Simulation summary

According to HSE06 + spin-orbit coupling, free carriers (electrons) in Ge₃As₂Se₆ in R-3m, no. 166 has a 900 K Seebeck coefficient when doped to 1e+19 carriers per cubic centimeter of -244 μV/K and a 900 K Seebeck coefficient when doped to 1e+20 carriers per cubic centimeter of -239 μV/K.
At the HSE06 + spin-orbit coupling level, free carriers (electrons) in cinnabar HgTe shows a 900 K Seebeck coefficient when doped to 1e+18 carriers per cubic centimeter of -556 μV/K, a 900 K Seebeck coefficient when doped to 1e+19 carriers per cubic centimeter of -407 μV/K, a 900 K Seebeck coefficient when doped to 1e+20 carriers per cubic centimeter of -228 μV/K and a 900 K Seebeck coefficient when doped to 1e+21 carriers per cubic centimeter of -94 μV/K.
At the r2SCAN + spin-orbit coupling level, holes in Hg2GeSiP4 in I-4 (remark: The undoped crystal's own electrons and holes change the coefficient by 10 μV/K or more up to 10¹⁸ per cm³ at 900 K, and the second set's often at heavier doping and lower temperature too. Those values hang on the gap, and on giving electrons and holes the same relaxation time. r2SCAN usually makes a gap too narrow. HSE06 gives these bands a gap of 1.43 eV) shows a 900 K Seebeck coefficient when doped to 1e+18 carriers per cubic centimeter of 647 μV/K, a 900 K Seebeck coefficient when doped to 1e+19 carriers per cubic centimeter of 476 μV/K, a 900 K Seebeck coefficient when doped to 1e+20 carriers per cubic centimeter of 290 μV/K and a 900 K Seebeck coefficient when doped to 1e+21 carriers per cubic centimeter of 137 μV/K.
According to r2SCAN + spin-orbit coupling, free carriers (electrons) in SrY₂O₄ in Pnma, no. 62 has a 900 K Seebeck coefficient when doped to 1e+18 carriers per cubic centimeter of -617 μV/K, a 900 K Seebeck coefficient when doped to 1e+19 carriers per cubic centimeter of -420 μV/K, a 900 K Seebeck coefficient when doped to 1e+20 carriers per cubic centimeter of -227 μV/K and a 900 K Seebeck coefficient when doped to 1e+21 carriers per cubic centimeter of -70 μV/K.
At the HSE06 + spin-orbit coupling level, electrons in MgHfO3 in R-3 shows a 900 K Seebeck coefficient when doped to 1e+18 carriers per cubic centimeter of -840 μV/K, a 900 K Seebeck coefficient when doped to 1e+19 carriers per cubic centimeter of -642 μV/K, a 900 K Seebeck coefficient when doped to 1e+20 carriers per cubic centimeter of -444 μV/K and a 900 K Seebeck coefficient when doped to 1e+21 carriers per cubic centimeter of -243 μV/K.
At the HSE06 + spin-orbit coupling level, p-type conduction in Bi₂MoO₆ in Pca2₁, no. 29 shows a 900 K Seebeck coefficient when doped to 1e+18 carriers per cubic centimeter of 799 μV/K, a 900 K Seebeck coefficient when doped to 1e+19 carriers per cubic centimeter of 601 μV/K, a 900 K Seebeck coefficient when doped to 1e+20 carriers per cubic centimeter of 403 μV/K and a 900 K Seebeck coefficient when doped to 1e+21 carriers per cubic centimeter of 209 μV/K.
According to HSE06 + spin-orbit coupling, holes in YCu2ScO4 in P-3m1 has a 900 K Seebeck coefficient when doped to 1e+18 carriers per cubic centimeter of 873 μV/K, a 900 K Seebeck coefficient when doped to 1e+19 carriers per cubic centimeter of 675 μV/K, a 900 K Seebeck coefficient when doped to 1e+20 carriers per cubic centimeter of 476 μV/K and a 900 K Seebeck coefficient when doped to 1e+21 carriers per cubic centimeter of 277 μV/K.
According to HSE06 + spin-orbit coupling, electrons in Sb2Te3 in C2/m has a 900 K Seebeck coefficient when doped to 1e+18 carriers per cubic centimeter of -81 μV/K, a 900 K Seebeck coefficient when doped to 1e+19 carriers per cubic centimeter of -240 μV/K, a 900 K Seebeck coefficient when doped to 1e+20 carriers per cubic centimeter of -176 μV/K and a 900 K Seebeck coefficient when doped to 1e+21 carriers per cubic centimeter of -61 μV/K.
At the r2SCAN + spin-orbit coupling level, p-type conduction in Na₂PdSe₂ in Cmc2₁, no. 36 (remark: The undoped crystal's own electrons and holes change the coefficient by 10 μV/K or more up to 10¹⁹ per cm³ at 900 K, and the second set's often at heavier doping and lower temperature too. Those values, of which some even have their sign reversed, hang on the gap, and on giving electrons and holes the same relaxation time. r2SCAN usually makes a gap too narrow. HSE06 gives these bands a gap of 1.54 eV) shows a 900 K Seebeck coefficient when doped to 1e+18 carriers per cubic centimeter of -150 μV/K, a 900 K Seebeck coefficient when doped to 1e+19 carriers per cubic centimeter of 507 μV/K, a 900 K Seebeck coefficient when doped to 1e+20 carriers per cubic centimeter of 392 μV/K and a 900 K Seebeck coefficient when doped to 1e+21 carriers per cubic centimeter of 210 μV/K.
According to r2SCAN + spin-orbit coupling, holes in BaLaAuSeS2 in Cmcm has a 900 K Seebeck coefficient when doped to 1e+18 carriers per cubic centimeter of 726 μV/K, a 900 K Seebeck coefficient when doped to 1e+19 carriers per cubic centimeter of 528 μV/K, a 900 K Seebeck coefficient when doped to 1e+20 carriers per cubic centimeter of 332 μV/K and a 900 K Seebeck coefficient when doped to 1e+21 carriers per cubic centimeter of 154 μV/K.
According to HSE06 + spin-orbit coupling, free carriers (electrons) in Ca₃GeN₃ in R-3, no. 148 has a 900 K Seebeck coefficient when doped to 1e+18 carriers per cubic centimeter of -599 μV/K, a 900 K Seebeck coefficient when doped to 1e+19 carriers per cubic centimeter of -407 μV/K, a 900 K Seebeck coefficient when doped to 1e+20 carriers per cubic centimeter of -215 μV/K and a 900 K Seebeck coefficient when doped to 1e+21 carriers per cubic centimeter of -61 μV/K.
According to HSE06 + spin-orbit coupling, p-type conduction in HgCd₃Te₄ in I-42m, no. 121 has a 900 K Seebeck coefficient when doped to 1e+18 carriers per cubic centimeter of 576 μV/K, a 900 K Seebeck coefficient when doped to 1e+19 carriers per cubic centimeter of 408 μV/K, a 900 K Seebeck coefficient when doped to 1e+20 carriers per cubic centimeter of 220 μV/K and a 900 K Seebeck coefficient when doped to 1e+21 carriers per cubic centimeter of 84 μV/K.
At the r2SCAN + spin-orbit coupling level, p-type conduction in Ca₃LaRhO₆ in R-3c, no. 167 shows a 900 K Seebeck coefficient when doped to 1e+18 carriers per cubic centimeter of 806 μV/K, a 900 K Seebeck coefficient when doped to 1e+19 carriers per cubic centimeter of 608 μV/K, a 900 K Seebeck coefficient when doped to 1e+20 carriers per cubic centimeter of 409 μV/K and a 900 K Seebeck coefficient when doped to 1e+21 carriers per cubic centimeter of 210 μV/K.
At the HSE06 + spin-orbit coupling level, p-type conduction in Rb₂S₃ in Cmc2₁, no. 36 shows a 900 K Seebeck coefficient when doped to 1e+18 carriers per cubic centimeter of 780 μV/K, a 900 K Seebeck coefficient when doped to 1e+19 carriers per cubic centimeter of 581 μV/K, a 900 K Seebeck coefficient when doped to 1e+20 carriers per cubic centimeter of 382 μV/K and a 900 K Seebeck coefficient when doped to 1e+21 carriers per cubic centimeter of 182 μV/K.
According to r2SCAN + spin-orbit coupling, holes in SrZrGe2O7 in C2 has a 900 K Seebeck coefficient when doped to 1e+18 carriers per cubic centimeter of 828 μV/K, a 900 K Seebeck coefficient when doped to 1e+19 carriers per cubic centimeter of 630 μV/K, a 900 K Seebeck coefficient when doped to 1e+20 carriers per cubic centimeter of 432 μV/K and a 900 K Seebeck coefficient when doped to 1e+21 carriers per cubic centimeter of 236 μV/K.
According to r2SCAN + spin-orbit coupling, free carriers (electrons) in WMo₂S₆ in P3m1, no. 156 (remark: The undoped crystal's own electrons and holes change the coefficient by 10 μV/K or more up to 10¹⁸ per cm³ at 900 K, and the second set's often at heavier doping and lower temperature too. Those values hang on the gap, and on giving electrons and holes the same relaxation time. r2SCAN usually makes a gap too narrow. HSE06 gives these bands a gap of 1.45 eV) has a 900 K Seebeck coefficient when doped to 1e+18 carriers per cubic centimeter of -656 μV/K, a 900 K Seebeck coefficient when doped to 1e+19 carriers per cubic centimeter of -550 μV/K, a 900 K Seebeck coefficient when doped to 1e+20 carriers per cubic centimeter of -354 μV/K and a 900 K Seebeck coefficient when doped to 1e+21 carriers per cubic centimeter of -165 μV/K.
According to HSE06 + spin-orbit coupling, holes in Li3Ag2Ge3 in Pn-3m has a 900 K Seebeck coefficient when doped to 1e+18 carriers per cubic centimeter of -17 μV/K, a 900 K Seebeck coefficient when doped to 1e+19 carriers per cubic centimeter of -17 μV/K, a 900 K Seebeck coefficient when doped to 1e+20 carriers per cubic centimeter of -15 μV/K and a 900 K Seebeck coefficient when doped to 1e+21 carriers per cubic centimeter of 8 μV/K.
At the HSE06 + spin-orbit coupling level, holes in BaMgP2O7 in P21/c (remark: The holes are so heavy that they may hop rather than move in bands, which the calculation assumes) shows a 900 K Seebeck coefficient when doped to 1e+18 carriers per cubic centimeter of 840 μV/K, a 900 K Seebeck coefficient when doped to 1e+19 carriers per cubic centimeter of 642 μV/K, a 900 K Seebeck coefficient when doped to 1e+20 carriers per cubic centimeter of 443 μV/K and a 900 K Seebeck coefficient when doped to 1e+21 carriers per cubic centimeter of 246 μV/K.
According to HSE06 + spin-orbit coupling, p-type conduction in Sr₃Co(CN)₃ in P6₃/m, no. 176 has a 900 K Seebeck coefficient when doped to 1e+18 carriers per cubic centimeter of 815 μV/K, a 900 K Seebeck coefficient when doped to 1e+19 carriers per cubic centimeter of 618 μV/K, a 900 K Seebeck coefficient when doped to 1e+20 carriers per cubic centimeter of 420 μV/K and a 900 K Seebeck coefficient when doped to 1e+21 carriers per cubic centimeter of 217 μV/K.
At the r2SCAN + spin-orbit coupling level, p-type conduction in Ag₃SbSe₄ in I-42m, no. 121 (remark: The undoped crystal's own electrons and holes change the coefficient by 10 μV/K or more up to 10¹⁹ per cm³ at 300 K, up to 10²⁰ at 600 K and up to 10²⁰ at 900 K, and the second set's often at heavier doping and lower temperature too. Those values, of which some even have their sign reversed, hang on the gap, and on giving electrons and holes the same relaxation time. r2SCAN can close a real gap. HSE06 gives these bands a gap of 0.45 eV) shows a 900 K Seebeck coefficient when doped to 1e+18 carriers per cubic centimeter of -32 μV/K, a 900 K Seebeck coefficient when doped to 1e+19 carriers per cubic centimeter of -4 μV/K, a 900 K Seebeck coefficient when doped to 1e+20 carriers per cubic centimeter of 197 μV/K and a 900 K Seebeck coefficient when doped to 1e+21 carriers per cubic centimeter of 162 μV/K.
At the HSE06 + spin-orbit coupling level, free carriers (electrons) in CuAl(SO₄)₂ in C2/m, no. 12 shows a 900 K Seebeck coefficient when doped to 1e+18 carriers per cubic centimeter of -573 μV/K, a 900 K Seebeck coefficient when doped to 1e+19 carriers per cubic centimeter of -376 μV/K and a 900 K Seebeck coefficient when doped to 1e+20 carriers per cubic centimeter of -189 μV/K.
According to HSE06 + spin-orbit coupling, p-type conduction in Sr₃Ga₂N₄ in Pnna, no. 52 has a 900 K Seebeck coefficient when doped to 1e+18 carriers per cubic centimeter of 837 μV/K, a 900 K Seebeck coefficient when doped to 1e+19 carriers per cubic centimeter of 639 μV/K, a 900 K Seebeck coefficient when doped to 1e+20 carriers per cubic centimeter of 440 μV/K and a 900 K Seebeck coefficient when doped to 1e+21 carriers per cubic centimeter of 242 μV/K.
At the HSE06 + spin-orbit coupling level, electrons in HfZrO4 in P21 shows a 900 K Seebeck coefficient when doped to 1e+18 carriers per cubic centimeter of -845 μV/K, a 900 K Seebeck coefficient when doped to 1e+19 carriers per cubic centimeter of -647 μV/K, a 900 K Seebeck coefficient when doped to 1e+20 carriers per cubic centimeter of -448 μV/K and a 900 K Seebeck coefficient when doped to 1e+21 carriers per cubic centimeter of -252 μV/K.
At the HSE06 + spin-orbit coupling level, p-type conduction in Ba₂SnSbP in P2₁/m, no. 11 shows a 900 K Seebeck coefficient when doped to 1e+18 carriers per cubic centimeter of -114 μV/K, a 900 K Seebeck coefficient when doped to 1e+19 carriers per cubic centimeter of -51 μV/K, a 900 K Seebeck coefficient when doped to 1e+20 carriers per cubic centimeter of 191 μV/K and a 900 K Seebeck coefficient when doped to 1e+21 carriers per cubic centimeter of 53 μV/K.